Calculated properties

- Cu2GaAlSe4 (space group I-42m), Ga on Cu's site, in the growth that favours it most: r2SCAN with HSE06 band edges (remark: further charges may be stable) defect formation enthalpy with the Fermi energy at midgap 1.18 eV
- alpha-PdCl$_{2}$: r2SCAN+rVV10 B/G 2.15, compressional wave velocity 2.90 km/s, shear wave velocity 1.55 km/s, average speed of sound 1.73 km/s, Debye temperature (Θ$_{D}$) 183 K, minimal lattice thermal conductivity (k$_{min}$) 0.42 W/m·K
- Fm$\bar{3}$m Pt (100)/R$\bar{3}$m NaInS$_{2}$ (10$\bar{1}$4) interface: r2SCAN+rVV10 (remark: this method failed a lab check: work of separation) interfacial work of separation 1.80 J m-2
- SbF5 (space group C2/c), (510) surface, ending in F (out of 5 F) over 2 F (out of 5 F), 3 F (out of 5 F), 2 Sb, 4 F (out of 5 F) and 5 F: r2SCAN+rVV10 computed surface band gap 4.79 eV
- Ba1 P2 Rh1 Ti1 (space group F222, orthorhombic): vdW-DF average DOS within approximately ±0.4 eV of the Fermi level 0.521 states/eV per atom
- Mn1 Ni1 (space group Pmma, orthorhombic), keeping the MnPt lattice: DFT (PBEsol) net spin moment 0.0 Bohr magnetons per atom
- baddeleyite-type HfO$_{2}$, complex of substitutional Sr on the Hf site and substitutional Zr on the Hf site: DFT (r2SCAN) (remark: the host may rearrange around Sr_Hf(0)) pairing energy for Sr$_{\mathrm{Hf}}^{0}$ + Zr$_{\mathrm{Hf}}^{0}$ -> (Sr$_{\mathrm{Hf}}$–Zr$_{\mathrm{Hf}}$)$^{0}$ (energy released on pairing) -0.25 eV
- Ag4 Sc5 Si6 (space group Immm, orthorhombic): DFT (r2SCAN) bulk resistivity times mean free path along the axis where the product is largest 36.6 ×10⁻¹⁶ Ω m², spin polarisation of the current -5 %
- Ni5 Pt1 (space group Cmmm, orthorhombic): DFT (PBEsol) resistivity ρ$_{a}$ at T = 300 K 2.7 μΩ·cm, 300 K resistivity in the b direction 3.6 μΩ·cm, resistivity ρ$_{c}$ at T = 300 K 4.0 μΩ·cm
- Dy3 O7 Re1 (space group C222$_{1}$, orthorhombic): DFT (r2SCAN) average self-force constant of Dy 227 N/m, average self-force constant of Re 579 N/m, average self-force constant of O 202 N/m
- Ni3 Pt1 (space group C2/m, monoclinic): DFT (r2SCAN) bulk modulus 210 GPa
- Cu1 S3 Sc1 Sr1 (space group Cmcm, orthorhombic), Sc vacancy, in the growth regime where the defect forms most readily: r2SCAN with HSE06 band edges defect formation energy at the valence band maximum (q = -3) 3.81 eV
- Al3 Cu3 Nb1 Ta1 (space group P4mm, tetragonal), +3% equibiaxial strain in (001), other strain components zero: HSEsol average DOS within approximately ±0.2 eV of the Fermi level 0.360 states/eV per atom, strain energy 25.86 meV per atom, average in-plane normal stress (+ tensile, − compressive) 8.870 GPa
- ZrGa (space group P4/mmm): BEEF-vdW average DOS within approximately ±0.2 eV of the Fermi level 0.678 states/eV per atom, ⟨v$_{F}$⟩ 5.434 10⁵ m/s, polarization-averaged intraband plasma energy 5.750 eV, unscreened plasma energy in the basal plane 6.229 eV, c-axis Drude plasma frequency 4.644 eV, ρ × λ (directional average) 9.463 10⁻¹⁶ Ω m²
- Ge1 K1 Nd1 S4 (space group P2$_{1}$, monoclinic), calculated at 300 K: r2SCAN+rVV10 frequency at which the normalised accumulated lattice thermal conductivity reaches 50% 32 cm-1, frequency at which the normalised accumulated lattice thermal conductivity reaches 90% 122 cm-1
- B1 C1 Ti2 (space group Cmcm, orthorhombic): DFT (r2SCAN) (remark: metallic, and in good metals electrons carry most of the heat) B/G 1.29, compressional wave velocity 9.90 km/s, shear wave velocity 6.11 km/s, average speed of sound 6.74 km/s, Debye temperature (Θ$_{D}$) 916 K, minimal lattice thermal conductivity (k$_{min}$) 2.6 W/m·K
- AgIn3P2Se2 (space group P-4m2), neutral In vacancy, site 2f at 0.5 0.5 0.26, In-rich: r2SCAN+rVV10 unrelaxed defect formation energy 4.59 eV
- Fm$\bar{3}$m Co$_{2}$MnAl (110)/Fm$\bar{3}$m Au (110) interface: r2SCAN+rVV10 interfacial work of separation 3.25 J m-2, shortest interatomic distance across the interface 2.54 Å, contact potential difference Φ(Co$_{2}$MnAl) − Φ(Au) -0.330 eV
- HfZrO4 (space group Pc), Al on Hf's site next to W on Hf's site, an ordered alloy: DFT (r2SCAN) (remark: some electrons of Al_Hf–W_Hf(-5) may be the host's own; Al_Hf–W_Hf(-5) may not be converged; some electrons of W_Hf(-4) may be the host's own) pairing energy for Al$_{\mathrm{Hf}}^{-}$ + W$_{\mathrm{Hf}}^{4-}$ -> (Al$_{\mathrm{Hf}}$–W$_{\mathrm{Hf}}$)$^{5-}$ (energy released on pairing) -0.13 eV
- Li1 O2 Ta1 (space group P6$_{3}$/mmc, hexagonal): DFT (r2SCAN) α$_{V}$/3 at 100 K 3.5 ppm/°C, α$_{V}$/3 at 200 K 8.7 ppm/°C, α$_{V}$/3 at 300 K 11.1 ppm/°C, α$_{V}$/3 at 400 K 12.3 ppm/°C, α$_{V}$/3 at 500 K 12.9 ppm/°C, α$_{V}$/3 at 700 K 13.4 ppm/°C
- RbAlF4 (space group P4/mmm), holes: r2SCAN + spin-orbit coupling (remark: The holes are so heavy that they may hop rather than move in bands, which the calculation assumes) S at carrier concentration 1e+18 cm⁻³ and T = 300 K 801 uV/K, S at carrier concentration 1e+19 cm⁻³ and T = 300 K 602 uV/K, S at carrier concentration 1e+20 cm⁻³ and T = 300 K 405 uV/K, S at carrier concentration 1e+21 cm⁻³ and T = 300 K 214 uV/K
- Ag1 Al1 Cd2 Te4 (space group I$\bar{4}$2m, tetragonal), substitutional Mg on the Al site: r2SCAN+rVV10 with HSE06 band edges number of unpaired electrons in the 0 charge state 1, number of unpaired electrons in the -1 charge state 0.00
- thortveitite-type Sc2Ge2O7 (space group C2/m), +3% biaxial strain in the (100) plane: MACE-MPA-0 (machine-learned potential) volume 13 A^3/atom
- Na3LaPu2Te6 (space group C2/m): r2SCAN+rVV10 Pu magnetic moment 4.96 Bohr magnetons